Simulation summary

1. AuCa2LiN2 (space group P42/mnm, No. 136): DFT-r2SCAN bulk over shear modulus 1.80, longitudinal sound speed 5.15 km/s, transverse sound speed 2.91 km/s, mean sound speed 3.24 km/s, Debye temperature 381 K, minimum lattice thermal conductivity 0.96 W/(m K)
2. Ga8MnZr2 (space group P4/mmm, No. 123): DFT-r2SCAN (remark: metallic, and in good metals electrons carry most of the heat) bulk over shear modulus 2.11, longitudinal sound speed 4.75 km/s, transverse sound speed 2.56 km/s, mean sound speed 2.86 km/s, Debye temperature 333 K, minimum lattice thermal conductivity 0.84 W/(m K)
3. MgSr2BaSi2O8 (space group P-3m1, No. 164): DFT-r2SCAN bulk over shear modulus 1.58, longitudinal sound speed 6.57 km/s, transverse sound speed 3.85 km/s, mean sound speed 4.27 km/s, Debye temperature 539 K, minimum lattice thermal conductivity 1.4 W/(m K)
4. TaSc2BiO8 (space group Cmmm, No. 65): DFT-r2SCAN bulk over shear modulus 2.08, longitudinal sound speed 6.69 km/s, transverse sound speed 3.62 km/s, mean sound speed 4.04 km/s, Debye temperature 521 K, minimum lattice thermal conductivity 1.5 W/(m K)
5. Y9Al3O2 (space group P-3m1): DFT-r2SCAN (remark: metallic, and in good metals electrons carry most of the heat) bulk over shear modulus 1.70, longitudinal sound speed 5.27 km/s, transverse sound speed 3.03 km/s, mean sound speed 3.36 km/s, Debye temperature 351 K, minimum lattice thermal conductivity 0.77 W/(m K)
6. calcium metavanadate (space group C2/c, No. 15): DFT-r2SCAN bulk over shear modulus 2.03, longitudinal sound speed 4.80 km/s, transverse sound speed 2.62 km/s, mean sound speed 2.92 km/s, Debye temperature 345 K, minimum lattice thermal conductivity 0.88 W/(m K)
7. CoFeCaC2 (space group I-4m2, No. 119): DFT-r2SCAN (remark: metallic, and in good metals electrons carry most of the heat) bulk over shear modulus 1.81, longitudinal sound speed 6.95 km/s, transverse sound speed 3.92 km/s, mean sound speed 4.36 km/s, Debye temperature 575 K, minimum lattice thermal conductivity 1.6 W/(m K)
8. Ba6PS2I3 (space group C2/m, No. 12): r²SCAN+rVV10 (remark: metallic, and in good metals electrons carry most of the heat) bulk over shear modulus 1.92, longitudinal sound speed 3.46 km/s, transverse sound speed 1.92 km/s, mean sound speed 2.14 km/s, Debye temperature 190 K, minimum lattice thermal conductivity 0.36 W/(m K)
9. Pd4Sr2Ge3Sb (space group P-4m2, No. 115): DFT-r2SCAN (remark: metallic, and in good metals electrons carry most of the heat) bulk over shear modulus 3.25, longitudinal sound speed 4.11 km/s, transverse sound speed 1.92 km/s, mean sound speed 2.16 km/s, Debye temperature 235 K, minimum lattice thermal conductivity 0.59 W/(m K)
10. Ir2TiIn (space group P4/mmm): DFT-r2SCAN (remark: metallic, and in good metals electrons carry most of the heat) bulk over shear modulus 2.53, longitudinal sound speed 4.70 km/s, transverse sound speed 2.39 km/s, mean sound speed 2.68 km/s, Debye temperature 317 K, minimum lattice thermal conductivity 0.83 W/(m K)
11. PdLaGeSi2 (space group I4mm, No. 107): DFT-r2SCAN (remark: metallic, and in good metals electrons carry most of the heat) bulk over shear modulus 2.05, longitudinal sound speed 5.16 km/s, transverse sound speed 2.80 km/s, mean sound speed 3.13 km/s, Debye temperature 348 K, minimum lattice thermal conductivity 0.84 W/(m K)
12. MgSr5 (space group C2/m, No. 12): DFT-r2SCAN (remark: metallic, and in good metals electrons carry most of the heat) bulk over shear modulus 1.68, longitudinal sound speed 3.08 km/s, transverse sound speed 1.77 km/s, mean sound speed 1.97 km/s, Debye temperature 159 K, minimum lattice thermal conductivity 0.27 W/(m K)
13. weberite-type TaLa3O7: DFT-r2SCAN bulk over shear modulus 1.80, longitudinal sound speed 5.64 km/s, transverse sound speed 3.18 km/s, mean sound speed 3.54 km/s, Debye temperature 427 K, minimum lattice thermal conductivity 1.1 W/(m K)
14. SnBa5Te6 (space group C2/m, No. 12): r²SCAN+rVV10 bulk over shear modulus 1.80, longitudinal sound speed 3.34 km/s, transverse sound speed 1.89 km/s, mean sound speed 2.10 km/s, Debye temperature 181 K, minimum lattice thermal conductivity 0.33 W/(m K)
15. Ag6CaGe2 (space group P4/mmm, No. 123): DFT-r2SCAN (remark: metallic, and in good metals electrons carry most of the heat) bulk over shear modulus 3.27, longitudinal sound speed 3.79 km/s, transverse sound speed 1.77 km/s, mean sound speed 1.99 km/s, Debye temperature 222 K, minimum lattice thermal conductivity 0.57 W/(m K)
16. In2Sc6ON (space group Fm-3m, No. 225): DFT-r2SCAN (remark: metallic, and in good metals electrons carry most of the heat) bulk over shear modulus 1.35, longitudinal sound speed 6.56 km/s, transverse sound speed 4.00 km/s, mean sound speed 4.42 km/s, Debye temperature 506 K, minimum lattice thermal conductivity 1.2 W/(m K)
17. WAl2O6 (space group P-31m, No. 162): DFT-r2SCAN bulk over shear modulus 1.46, longitudinal sound speed 8.83 km/s, transverse sound speed 5.29 km/s, mean sound speed 5.85 km/s, Debye temperature 828 K, minimum lattice thermal conductivity 2.4 W/(m K)
18. NiP2O7 (space group P-1, No. 2): r²SCAN+U bulk over shear modulus 1.88, longitudinal sound speed 5.18 km/s, transverse sound speed 2.89 km/s, mean sound speed 3.22 km/s, Debye temperature 409 K, minimum lattice thermal conductivity 1.1 W/(m K)
19. GaIr3 (space group I4/mmm, No. 139): DFT-r2SCAN (remark: metallic, and in good metals electrons carry most of the heat) bulk over shear modulus 2.31, longitudinal sound speed 5.03 km/s, transverse sound speed 2.63 km/s, mean sound speed 2.95 km/s, Debye temperature 363 K, minimum lattice thermal conductivity 0.98 W/(m K)
20. CuNaPO4 (space group P21/c, No. 14): DFT-r2SCAN bulk over shear modulus 1.83, longitudinal sound speed 6.20 km/s, transverse sound speed 3.49 km/s, mean sound speed 3.88 km/s, Debye temperature 520 K, minimum lattice thermal conductivity 1.5 W/(m K)
21. Cu2Ni4Fe (space group C2/m, No. 12): DFT-r2SCAN (remark: metallic, and in good metals electrons carry most of the heat) bulk over shear modulus 2.44, longitudinal sound speed 5.78 km/s, transverse sound speed 2.97 km/s, mean sound speed 3.33 km/s, Debye temperature 446 K, minimum lattice thermal conductivity 1.3 W/(m K)
22. La4Rh3Pd (space group Pmm2): DFT-r2SCAN (remark: metallic, and in good metals electrons carry most of the heat) bulk over shear modulus 4.29, longitudinal sound speed 3.52 km/s, transverse sound speed 1.48 km/s, mean sound speed 1.68 km/s, Debye temperature 173 K, minimum lattice thermal conductivity 0.43 W/(m K)
23. Ir5Zr3 (space group Cmmm, No. 65): DFT-r2SCAN (remark: metallic, and in good metals electrons carry most of the heat) bulk over shear modulus 2.41, longitudinal sound speed 4.88 km/s, transverse sound speed 2.52 km/s, mean sound speed 2.82 km/s, Debye temperature 329 K, minimum lattice thermal conductivity 0.85 W/(m K)
24. InRu4Ti3 (space group R-3m, No. 166): DFT-r2SCAN (remark: metallic, and in good metals electrons carry most of the heat) bulk over shear modulus 2.24, longitudinal sound speed 6.12 km/s, transverse sound speed 3.23 km/s, mean sound speed 3.62 km/s, Debye temperature 438 K, minimum lattice thermal conductivity 1.2 W/(m K)